Task: estimate the HSE06 result for In12C2P3N [P1, #1] (under biaxial strain of +2.4% in the (001) plane).
Answer: density of states within about 0.4 eV of the Fermi level 0.218 states/eV per atom, energy relative to the unstrained cell 6.262 meV/atom and mean in-plane stress, positive in tension 2.057 GPa

Task: estimate the r2SCAN result for In incorporated on the Al sublattice (In_Al) in V2Ir3Al [P4/mmm, #123] (1 of 4 replaced).
Answer: density of states within about 0.4 eV of the Fermi level 0.772 states/eV per atom

Q: What does HSE06 give for Cu incorporated on the Au sublattice (CuAu) (site 2 of 2) in SrAuAs [P-6m2, #187] (1 of 12 replaced)?
A: The density of states within about 0.4 eV of the Fermi level is 0.077 states/eV per atom.

Q: What does PBEsol give for Mn incorporated on the Fe sublattice (MnFe) in ScFe4Ga [F-43m, #216] (1 of 16 replaced)?
A: The density of states within about 0.4 eV of the Fermi level is 0.897 states/eV per atom, the spin polarisation near the Fermi level is -1.85 %, the net spin moment of the cell is 23.77 μB and the largest spin moment on one atom is 1.721 μB.

Q: What does PBEsol give for Mo3SnS7Te [P3m1, #156] (-0.5% [1-100] uniaxial strain)?
A: The density of states within about 0.4 eV of the Fermi level is 0.102 states/eV per atom.

Q: What does optB88-vdW give for Pd11SiIn4 [C2, #5] (dopants far apart)?
A: The density of states within about 0.4 eV of the Fermi level is 0.402 states/eV per atom.

Task: estimate the WC result for Ta3W5 [R32, #155].
Answer: density of states within about 0.4 eV of the Fermi level 0.770 states/eV per atom

Task: estimate the LDA result for Cu3IrCd8 [Pm-3m, #221] (cell parameters taken from Cu3IrIn8).
Answer: density of states within about 0.4 eV of the Fermi level 0.409 states/eV per atom

Q: What does r²SCAN+D3(BJ)-ATM+SOC give for LaRh2GaGe [I4mm]?
A: The density of states within about 0.4 eV of the Fermi level is 0.469 states/eV per atom.

Task: estimate the N12 result for AgLaPt2Al2 [P-3m1].
Answer: density of states within about 0.4 eV of the Fermi level 0.510 states/eV per atom

Q: What does HSE06 give for a neutral Au-on-Nb antisite (AuNb) in NbCo4Au [F-43m, #216] (24-atom simulation cell) (remark: doubtful: the run may have ended in a false, metastable or unconverged electronic or spin state)?
A: The density of states within about 0.4 eV of the Fermi level is 0.331 states/eV per atom, the spin polarisation near the Fermi level is -4.67 %, the net spin moment of the cell is 28.57 μB and the largest spin moment on one atom is 2.103 μB.

Task: estimate the HISS+SOC result for cobalt arsenide [Pnma, #62].
Answer: density of states within about 0.4 eV of the Fermi level 0.307 states/eV per atom

Q: What does rev-vdW-DF2 give for Nb incorporated on the Hf sublattice (NbHf) in ordered Hf0.25Zr0.25Ti0.5N [R-3m, #166] (1 of 4 replaced)?
A: The density of states within about 0.4 eV of the Fermi level is 0.388 states/eV per atom.

Q: What does N12 give for MgCdPt3Si [R3m] (remark: doubtful: the average over energy may be far from the value at the Fermi level itself, and can even change the other way)?
A: The density of states within about 0.4 eV of the Fermi level is 0.266 states/eV per atom.

Task: estimate the HSE06 result for AgTiSnS4 [Imma, #74].
Answer: density of states within about 0.4 eV of the Fermi level 0.224 states/eV per atom

Task: estimate the r2SCAN result for Cd3Hg3S2Se4 [P-3m1, #164].
Answer: density of states within about 0.4 eV of the Fermi level 0.316 states/eV per atom

Q: What does r²SCAN+rVV10 give for a neutral Ge vacancy defect (VGe) (next to 3 Ge and 1 Sn) in ordered Sn0.25Si0.25Ge0.5 [P3m1, #156] (32-atom simulation cell)?
A: The density of states within about 0.4 eV of the Fermi level is 0.199 states/eV per atom.

Q: What does LDA+SOC give for WAl12 [Im-3]?
A: The density of states within about 0.4 eV of the Fermi level is 0.342 states/eV per atom.

Task: estimate the HSE06 result for MnFeCd [Pnma] (on the lattice of MnFeGa).
Answer: density of states within about 0.4 eV of the Fermi level 0.197 states/eV per atom, spin polarisation near the Fermi level 3.36 % and largest spin moment on one atom 4.147 μB

Task: estimate the LDA result for Mn2CoSi [Pmmm, #47] (remark: doubtful).
Answer: density of states within about 0.4 eV of the Fermi level 0.691 states/eV per atom, spin polarisation near the Fermi level 69.50 % and largest spin moment on one atom 2.998 μB

Q: What does HSE06 give for Si incorporated on the C sublattice (SiC) (next to 3 Nb and 3 Ta) in Hf2Ta3Nb2C7 [R-3m, #166] (4.76% Si doping)?
A: The density of states within about 0.4 eV of the Fermi level is 0.244 states/eV per atom.

Q: What does LDA give for the neutral C interstitial (C_i) in Mg2YAg [F-43m, #216] (32-atom simulation cell)?
A: The density of states within about 0.4 eV of the Fermi level is 0.514 states/eV per atom.

Q: What does optPBE-vdW give for ordered Hf1.25Zr0.75S [Cm, #8]?
A: The density of states within about 0.4 eV of the Fermi level is 0.361 states/eV per atom and the energy of mixing from Zr2S and Hf2S in the P-3m1 structure is 0.088 meV/atom.

Q: What does vdW-DF3-opt1 give for ordered Ba0.5Ca0.5NiRuGe2 [C222, #21]?
A: The density of states within about 0.4 eV of the Fermi level is 0.453 states/eV per atom and the energy of mixing from CaNiRuGe2 and BaNiRuGe2 in the I-4m2 structure is 39.58 meV/atom.

Q: What does r²SCAN+rVV10 give for Ni incorporated on the Rh sublattice (NiRh) in NbRhAs2 [Pnma, #62] (1 of 8 replaced)?
A: The density of states within about 0.4 eV of the Fermi level is 0.424 states/eV per atom.

Q: What does PBEsol give for TiPd7Cu4 [P-3m1, #164]?
A: The density of states within about 0.4 eV of the Fermi level is 0.669 states/eV per atom.

Q: What does HSE06 give for Rh3Pt6Zn2Cd [C2/m, #12]?
A: The density of states within about 0.4 eV of the Fermi level is 0.564 states/eV per atom and the highest zone-centre vibration of the computed cell is 221.0 cm⁻¹.

Q: What does HSE06 give for CaAu5 [F-43m, #216]?
A: The density of states within about 0.4 eV of the Fermi level is 0.291 states/eV per atom.

Q: What does OFR2 give for PtSi2 [Fm-3m, #225]?
A: The density of states within about 0.4 eV of the Fermi level is 0.281 states/eV per atom.

Q: What does PBEsol give for a neutral Ge vacancy in Ag2HgGeS2Te2 [Fmm2] (32-atom cell)?
A: The density of states within about 0.4 eV of the Fermi level is 0.380 states/eV per atom.

Q: What does PBEsol give for a neutral Ni vacancy defect (Va_Ni) (site 1 of 5) in VNi14Ge [P4/mmm, #123] (32-atom simulation cell)?
A: The density of states within about 0.4 eV of the Fermi level is 1.290 states/eV per atom, the spin polarisation near the Fermi level is -34.01 %, the net spin moment of the cell is 8.44 μB and the largest spin moment on one atom is 0.692 μB.

Q: What does HSE06 give for Sc2Ru12P7 [P-6, #174]?
A: The density of states within about 0.4 eV of the Fermi level is 0.336 states/eV per atom.